First-principles data

DFT (LDA) predicts that In1 Pd3 [#225] has a unit cell volume of 244.6 Å³ and a number of atoms in the cell of 16. rev-vdW-DF2 gives ordered In0.5Ga0.5N [#166] a unit cell volume (hexagonal axes) of 274.4 Å³, a number of atoms in the cell of 24 and a volume per atom of 11.43 Å³. DFT (r2SCAN) predicts that Ba2Hg5In [Pmmn] has a conventional cell volume (16 atoms) of 493.4 Å³. DFT (r2SCAN) predicts that Ga3 Y5 [#130] has a unit-cell volume (Z = 4) of 828.2 Å³. PBE+D4 gives BiSbTe3 [R3m] a unit cell volume (hexagonal axes) of 495.2 Å³ and a number of atoms in the cell of 15. SevenNet-l3i5 (machine-learned potential) gives Al2TeSe [C2] a unit cell volume of 538.0 Å³ and a number of atoms in the cell of 24. r2SCAN+rVV10 predicts that C9H8N2S [#78] has a unit cell volume of 792.0 Å³ and a number of formula units Z of 4. rVV10 gives Nb1 S2 Te2 Zr1 [#8] a unit-cell volume of 307.6 Å³, a number of formula units Z of 2 and a volume per atom of 25.64 Å³. DFT (PBEsol) predicts that Co1 Ir2 Mo1 Si3 Zr2 [#38] has a unit cell volume of 264.6 Å³ and a number of atoms in the cell of 18. DFT (PBEsol) predicts that Sc3FeS6 [R-3] has a cell volume (hexagonal axes, 60 atoms) of 1137 Å³. DFT (PBEsol) gives C2 Ge1 Sn3 [#156] a volume of the conventional unit cell of 117.0 Å³, a number of formula units Z of 1 and a volume per atom of 19.49 Å³. DFT (r2SCAN) gives Bi1 O6 Pt1 Sc1 [#102] a unit-cell volume of 220.3 Å³, a number of formula units Z of 2 and a volume per atom of 12.24 Å³.